We ran DFT (r2SCAN) on trigonal Na₂LiRhH₆ [P3̄m1] and found that its volume is 11.6 A^3/atom.
When monoclinic Y₄GaAsSe₂ [P2/m] is calculated with DFT (r2SCAN), the d_NN(Y–Ga) is 2.85 Å, the d_NN(Y–As) is 2.87 Å and the d_NN(Y–Se) is 2.94 Å.
When tetragonal CsRu₂As₂ [I4/mmm] is calculated with DFT (r2SCAN), the EPC constant λ is 0.32, the percentage of the electron-phonon coupling constant λ from the three lowest branches is 29 %, the superconducting T_c is 0.00 K, the anisotropic T_c is 0.13 K, the phonon-enhanced Sommerfeld coefficient is 8.4 mJ/(K² mol of formula units) and the total DOS at the Fermi level (both spins) is 0.54 per eV per atom.
We ran r²SCAN + spin-orbit coupling on trigonal Sc₂Se₃ [P3̄m1] and found that its bandgap (r2SCAN, SOC included) is 1.43 eV. As measured, Sc2Se3 (Fddd) has a band gap of 2.13 eV.
When tetragonal Rb₂FeCrF₆ [I4/mmm] is calculated with r²SCAN+U, the d_NN(Fe–F) is 1.97 Å, the d_NN(Cr–F) is 1.99 Å and the d_NN(Rb–F) is 2.94 Å.
When SnSb2O6 [C2/c] is calculated with DFT (PBEsol) (remark: without LO-TO splitting), the top zone-centre optical mode is 781 cm-1.
When tetragonal In₂Te₅ [I4/m] is calculated with r²SCAN + spin-orbit coupling (remark: The undoped crystal's own electrons and holes change the coefficient by 10 μV/K or more up to 10¹⁸ per cm³ at 900 K, and the second set's often at heavier doping and lower temperature too. Those values hang on the gap, and on giving electrons and holes the same relaxation time. r2SCAN usually makes a gap too narrow. HSE06 gives these bands a gap of 1.45 eV), the Seebeck coefficient S_a of the undoped material at 600 K is 231 uV/K, the Seebeck coefficient S_a of the undoped material at 900 K is 82 uV/K, the thermopower S (undoped, c direction, 600 K) is -1001 uV/K and the thermopower S (undoped, c direction, 900 K) is -714 uV/K.
We ran DFT (r2SCAN) on cubic In₃Al₅O₁₂ [Ia3̄d] and found that its computed E_P at the smallest direct gap is 0.00 eV.
When tetragonal FeNiAu₂ [P4mm] is calculated with DFT (r2SCAN), the N_3d(E_F) of Fe in states/(eV·Fe atom) is 0.53, the N_3d(E_F) of Ni in states/(eV·Ni atom) is 0.45 and the N_5d(E_F) of Au in states/(eV·Au atom) is 0.090.
When P2₁/c Ca₃WO₆(010) covered by P4/mmm MnIr(112) is calculated with r²SCAN+rVV10 (remark: this method failed a lab check: work of separation), the W_sep is 1.83 J m⁻².
We ran DFT (r2SCAN) on SrS2O7 [P-1] and found that its computed minimum vertical gap between the valence and conduction bands is 6.38 eV.
When monoclinic InGaCl₃ [P2₁/c] is calculated with r²SCAN+rVV10, the computed minimum vertical gap between the valence and conduction bands is 3.53 eV.
We ran DFT (r2SCAN) on triclinic CaH₄P₂O₈ [P1̄] and found that its formation energy is -2.08 eV atom⁻¹. In the lab, it shows a formation enthalpy of -744.4 kcal/mol, or -2.152 eV/atom (298 K, precipitate).
When cubic Ra₂YbNbO₆ [Fm3̄m] is calculated with DFT (r2SCAN), the E above hull is 0.0 meV per atom, the cohesion energy is 6.08 eV atom⁻¹, the calculated density is 8.85 g cm⁻³ and the formation enthalpy with spin-orbit coupling is -3.244 eV atom⁻¹.
When Hf2NbMn [P4/mmm] is calculated with DFT (r2SCAN), the CIELAB lightness L* is 77, the colour parameter a* is 5, the CIELAB b* is 7 and the CIELAB chroma C* is 8.
We ran r²SCAN+rVV10 on monoclinic Na₃Sn₂TaSe₆ [C2/m] and found that its volume is 24.4 A^3/atom.